Calculated properties

monoclinic Te2SbAsI2 (Pm, monoclinic) by r2SCAN+D4+SOC → unit cell volume 213.7 Å³, number of atoms in the cell 6, volume per atom 35.62 Å³
orthorhombic Cd3CoSe3S (Amm2, orthorhombic) by PET-OMat-S (machine-learned potential) → volume of the conventional unit cell 425.6 Å³, number of formula units Z 2
monoclinic Ni2CoSe2 (C2, monoclinic) by r²SCAN → unit cell volume (10 atoms) 151.2 Å³
Na5AgAs2S8 (Pm) by GGA-PBEsol → volume of the unit cell 405.6 Å³, number of atoms in the cell 16
Hg3CdSe2Te2 (Pmm2) by SOGGA → unit cell volume 249.6 Å³, number of formula units Z 1
tetragonal Cu2BeSiS4 (I-4, tetragonal) by HSE → conventional cell volume 268.5 Å³, number of formula units Z 2
tetragonal LaAg2In2 (I4/mmm, tetragonal) by r²SCAN → unit cell volume 244.3 Å³, number of atoms in the cell 10
monoclinic Mg15WSi16O48 (Cm, monoclinic) by r²SCAN → conventional cell volume (160 atoms) 1360 Å³
monoclinic P3O2I7 (Pm, monoclinic) by optB86b-vdW → unit cell volume (Z = 1) 444.4 Å³
tetragonal YNbGe (I4/mmm, tetragonal) by PET-OMat-S (machine-learned potential) → volume of the unit cell (12 atoms) 254.7 Å³
tetragonal YSc2Au3 (P4/mmm, tetragonal) by GGA-PBEsol → volume of the unit cell 120.2 Å³, number of formula units Z 1
orthorhombic KVF4 (Pmmn, orthorhombic) by PBE+U → unit-cell volume (Z = 4) 371.8 Å³, volume per atom 15.49 Å³
RhGa5 (Cmcm) by r²SCAN → conventional cell volume 411.6 Å³, number of atoms in the cell 24
tetragonal ScNbMnFe (P42/mmc, tetragonal) by PET-OMat-S (machine-learned potential) → unit cell volume (Z = 2) 117.5 Å³
rhombohedral Mg2Tc(BF4)6 (R-3, rhombohedral) by r2SCAN+rVV10 → conventional cell volume (hexagonal axes, 99 atoms) 1152 Å³, volume per atom 11.64 Å³
cubic Al3Ni (Pm-3m, cubic) by MACE-MPA-0 (machine-learned potential) → unit cell volume (Z = 1) 55.14 Å³, volume per atom 13.78 Å³
tetragonal Ru4Ir5 (I4/mmm, tetragonal) by GGA-PBEsol → cell volume V (Z = 2) 247.0 Å³
orthorhombic PbCd2STe2 (Imm2, orthorhombic) by PET-OMat-S (machine-learned potential) → cell volume V (12 atoms) 434.8 Å³
orthorhombic YFe4Ge2 (Pnnm, orthorhombic) by r2SCAN+rVV10 → volume of the conventional unit cell (14 atoms) 208.7 Å³
tetragonal Ca12Al14O33 (I-4, tetragonal) by BEEF-vdW → cell volume V 1776 Å³, number of atoms in the cell 118
orthorhombic La2Pt2Hg (Immm, orthorhombic) by GGA-PBEsol → unit cell volume (Z = 2) 232.2 Å³
monoclinic Cd2CoGeO5 (P21, monoclinic) by PBE+U → unit cell volume 242.5 Å³, number of formula units Z 2
tetragonal Ba3Cd2Sc2As2O5 (I4/mmm, tetragonal) by r²SCAN → volume of the conventional unit cell 525.3 Å³, number of atoms in the cell 28
KIn2Ga (F-43m) by GGA-PBEsol → volume of the unit cell 405.2 Å³, number of formula units Z 4
triclinic Ag2InAlTe2Se2 (P1, triclinic) by optPBE-vdW → unit cell volume 243.2 Å³, number of formula units Z 1
monoclinic PtInS4 (C2/m, monoclinic) by r2SCAN+rVV10 → cell volume 507.4 Å³, number of formula units Z 4, volume per atom 21.14 Å³
tetragonal KCuF3 (I4/mcm, tetragonal) by GGA-PBE → conventional cell volume 284.4 Å³, number of formula units Z 4
cristobalite-like BPO4 by WC → volume of the unit cell (12 atoms) 128.9 Å³
orthorhombic Hf3Ir3Co3Al2In (Imm2, orthorhombic) by GGA-PBEsol → cell volume V (24 atoms) 359.3 Å³
Al2TeS (P4/mmm) by vdW-DF-cx → unit cell volume 87.28 Å³, number of atoms in the cell 4
AuNi2Zn (I-4m2) by HISS → unit cell volume 102.4 Å³, number of formula units Z 2, volume per atom 12.80 Å³
monoclinic Ti3Nb2Ru5 (P2/m, monoclinic) by PET-OMAD-S (machine-learned potential) → volume of the conventional unit cell (Z = 1) 146.7 Å³, volume per atom 14.67 Å³